Computed values

crystal  symmetry  theory  result
Au2RbCs4H  C2/m  r²SCAN  conventional cell volume (16 atoms) 805.9 Å³
V4Ba2Te3O18  C2/c  MS2  conventional cell volume (Z = 4) 1647 Å³; volume per atom 15.25 Å³
AlGa5La3Ba  Amm2  r²SCAN  conventional cell volume 549.8 Å³; number of atoms in the cell 20; volume per atom 27.49 Å³
InSc7N8  I4/mmm  SevenNet-l3i5+D3(BJ) (machine-learned potential)  conventional cell volume 365.5 Å³; number of atoms in the cell 32
ZrScP2  R-3m  PBEsol  conventional cell volume (hexagonal axes, 12 atoms) 215.1 Å³; volume per atom 17.93 Å³
In2AgLiSe4  C2  PBEsol  conventional cell volume (16 atoms) 424.6 Å³; volume per atom 26.54 Å³
ZnSr2GeSi2  P6_3/mmc  r²SCAN  conventional cell volume (12 atoms) 285.5 Å³; volume per atom 23.79 Å³
Al3CuNbTa  R3m  PET-OMAD-S (machine-learned potential)  conventional cell volume (hexagonal axes) 266.4 Å³; number of formula units Z 3
rhombohedral TiBaO3  R3m  LAK  conventional cell volume (hexagonal axes) 200.2 Å³; number of formula units Z 3
ScS  P6_3/mmc  r²SCAN  conventional cell volume (Z = 4) 142.0 Å³
Te3Se4  C2/m  vdW-DF3-opt2  conventional cell volume 417.0 Å³; number of formula units Z 2; volume per atom 29.78 Å³
Cu3Sn  Pmmn  LDA  conventional cell volume 106.7 Å³; number of formula units Z 2
Gd2O2Se  I4/mmm  MACE-MPA-0 (machine-learned potential)  conventional cell volume (Z = 2) 185.0 Å³
InAg4  I4/m  r²SCAN  conventional cell volume 181.6 Å³; number of formula units Z 2; volume per atom 18.16 Å³
GaAu3BaS4  Pnna  r²SCAN  conventional cell volume (36 atoms) 946.4 Å³
AuGeSb  P213  r²SCAN+D4  conventional cell volume 264.1 Å³; number of atoms in the cell 12; volume per atom 22.01 Å³
α-cristobalite GeO2  P4_12_12  MACE-MPA-0 (machine-learned potential)  conventional cell volume 193.2 Å³; number of formula units Z 4
TaSn2YN4  P3m1  r²SCAN+rVV10  conventional cell volume (8 atoms) 122.8 Å³
CdCr2C  R3m  MACE-MPA-0 (machine-learned potential)  conventional cell volume (hexagonal axes, Z = 3) 151.5 Å³; volume per atom 12.62 Å³
SnNiCu  P4/nmm  PBEsol  conventional cell volume (6 atoms) 88.50 Å³
ScYAs2  P4/mmm  LDA  conventional cell volume 85.09 Å³; number of formula units Z 1
Pb3S2Se  P-3m1  PET-OMAD-S (machine-learned potential)  conventional cell volume (Z = 1) 159.6 Å³
PdPtTe2S2  P2/m  r²SCAN  conventional cell volume (Z = 1) 135.3 Å³
Cd3HgSeTe3  R3m  LDA  conventional cell volume (hexagonal axes) 765.2 Å³; number of formula units Z 3